Computed values

At the TASK level, SmAgO2 (R-3m) (remark: 4f levels left out) shows a theoretical TASK lowest direct band gap minus fundamental band gap of 0.71 eV.

According to TASK, orthorhombic CsNaPdP2 (#63) has a theoretical TASK lowest direct band gap minus fundamental band gap of 0.13 eV.

According to TASK, cubic Rb2Ge2O3 (#199) has a theoretical TASK lowest direct band gap minus fundamental band gap of 0.02 eV.

According to TASK, orthorhombic LiLuTiO4 (#62) has a theoretical TASK lowest direct band gap minus fundamental band gap of 0.00 eV.

According to TASK, hexagonal AgGa2AsS2 (#186) has a theoretical TASK lowest direct band gap minus fundamental band gap of 0.00 eV.